{"formula": "ThCr4Al8", "sg": "I4/mmm", "xc": "r2SCAN", "Cr-site μ_spin magnitude (incl. SOC) [μ_B]": 2.89}
{"formula": "Au5As", "sg": "P4/mmm", "xc": "r2SCAN", "density of electronic states at εF [per eV per atom]": 0.29}
{"formula": "Sc4Al3Si", "sg": "Pmm2", "xc": "r2SCAN", "E_f [eV/atom]": -0.51}
{"formula": "cubic K2PdCl6(110)/tetragonal SnO2(110) stack", "xc": "r²SCAN+rVV10", "separation work [J m⁻²]": 0.414, "shortest nearest-neighbor distance across the interface [angstrom]": 2.37, "interface dipole Δ [eV]": -0.00962}